Crystal & Space group & Method & Remark & Result \\
\hline
BO5PPb & P3121 & r2SCANh & - & conventional cell volume (Z = 3) 284.4 Å³ \\
Al6PtRu5 & Cmmm & PET-OMat-S (machine-learned potential) & - & unit cell volume 327.3 Å³; number of atoms in the cell 24; volume per atom 13.64 Å³ \\
BaFe2P2 & I4/mmm & PBEsol & - & volume of the unit cell 171.9 Å³; number of formula units Z 2 \\
CuPN2 & I-42d & HSE06 & - & cell volume V 153.1 Å³; number of atoms in the cell 16 \\
ilmenite-type MgGeO3 & R-3 & r2SCAN+D3(BJ) & - & cell volume V (hexagonal axes, Z = 6) 288.0 Å³; volume per atom 9.600 Å³ \\
GeSiW & I4mm & PBE & - & unit-cell volume (Z = 2) 87.31 Å³; volume per atom 14.55 Å³ \\
Se5Sn2TeZn4 & C2/m & r2SCAN & - & cell volume (24 atoms) 534.5 Å³ \\
NiZr2O5 & Cmcm & r2SCAN+U & - & conventional cell volume 428.2 Å³; number of atoms in the cell 32 \\
CrF48Ge3S8 & C2/m & r2SCAN+rVV10 & - & volume of the unit cell 1663 Å³; number of atoms in the cell 120; volume per atom 13.86 Å³ \\
t-LaO4V & - & r2SCAN & - & unit-cell volume (Z = 4) 364.9 Å³; volume per atom 15.20 Å³ \\
Na2BeGeSe3S & P1 & PBEsol & doubtful: two programs disagree under PBEsol & unit-cell volume 182.7 Å³; number of atoms in the cell 8 \\
Hg2Mg5S6Se & Imm2 & HSE06 & - & unit cell volume (Z = 2) 674.2 Å³ \\
CdMg5S6 & Cm & CHGNet 0.3.0 (machine-learned potential) & - & unit cell volume 567.0 Å³; number of formula units Z 2 \\
AsLiPd2 & Fm-3m & PET-OMAD-S (machine-learned potential) & - & unit cell volume (Z = 4) 221.0 Å³; volume per atom 13.81 Å³ \\
CdMgO4Zn2 & P3m1 & r2SCAN+D3(BJ) & - & unit cell volume (8 atoms) 101.6 Å³ \\
Cu5Sn & Cmmm & r2SCAN & - & cell volume (Z = 2) 157.7 Å³; volume per atom 13.14 Å³ \\